First-principles data

orthorhombic Sr23YZr4O32 (strontium yttrium zirconium oxide) [Cmmm, #65] by r²SCAN -> total spin moment 0.00 μB per formula unit
hexagonal intermetallic CoIn [P6/mmm, #191] by r²SCAN -> magnetic moment per formula unit 1.6 μB
tetragonal TiNi4P2 (titanium nickel phosphide) [P4_2/mnm, #136] by r²SCAN -> magnetic moment 0.71 μB per formula unit
monoclinic HgWO4 (mercury tungsten oxide) [C2/c, #15] by r²SCAN+U -> net magnetic moment 0.00 μB per formula unit
monoclinic intermetallic CoNiAg2Cu4 [Pm, #6] by LDA (remark: another spin order may be lower) -> net magnetic moment 1.96 μB per formula unit
Ag2Ir2O5 [Cmcm] by r²SCAN -> magnetic moment per formula unit 0.00 μB
VCoAs [Pnma] by LDA -> total magnetic moment 0.43 μB per formula unit
monoclinic intermetallic Mn2Fe3 [C2/m, #12] by PBEsol (remark: another spin order may be lower) -> total spin moment per formula unit 1.89 μB
orthorhombic intermetallic CoPd [Pmmn, #59] by LDA (remark: another spin order may be lower) -> magnetic moment per formula unit 2.10 μB
CuIn2GeO6 [C2/c] by r²SCAN+rVV10 -> total magnetic moment 0.00 μB/formula unit
Rb2NaEuBr6 [Fm-3m] by r²SCAN+rVV10 -> total magnetic moment per formula unit 0.00 μB
orthorhombic VFe7B4 (vanadium iron boride) [Cmm2, #35] by revPBE (remark: another spin order may be lower) -> net moment 9.82 μB/formula unit
Fe2O(CO2)F4 [P21/c] by r²SCAN+U+rVV10 -> total magnetic moment per formula unit 0.00 μB
monoclinic V2MoO8 (vanadium molybdenum oxide) [C2, #5] by r²SCAN -> magnetic moment 0.00 μB/formula unit
MnCo2Ni9 [P4/mmm] by r²SCAN -> magnetic moment 14.07 μB per formula unit
hexagonal KAgS (potassium silver sulfide) [P-6m2, #187] by HSEsol -> magnetic moment 0.00 μB per formula unit
orthorhombic Mn2Si3Ge [Amm2, #38] by r²SCAN (remark: another spin order may be lower) -> total magnetic moment 1.97 μB per formula unit
tetragonal LaVNiP2 (lanthanum vanadium nickel phosphide) [I-4m2, #119] by r²SCAN+rVV10 -> total magnetic moment 1.98 μB per formula unit
Mg16HfSn7Ge8P32 [I-4] by r²SCANh -> magnetic moment 0.00 μB per formula unit
trigonal V4SeS7 [P3m1, #156] by rVV10 (remark: another spin order may be lower) -> total magnetic moment per formula unit 2.40 μB
NaC4N3 [P6322] by r²SCAN -> net moment 0.00 μB/formula unit
orthorhombic LiDyOF2 [Cmcm, #63] by r²SCAN (remark: 4f moments left out) -> magnetic moment per formula unit 0.00 μB
high-temperature clinoenstatite (MgSiO3) [C2/c, #15] by r²SCAN -> magnetic moment 0.00 μB/formula unit
monoclinic intermetallic Mn2Co4AlSn [C2/m, #12] by HSE06 (remark: another spin order may be lower) -> total magnetic moment per formula unit 14.75 μB